With r2SCAN+rVV10, we obtain for Mo4Te7Se (Cm) a mean distance from the Mo site to its 6 nearest neighbours of 2.700 Å.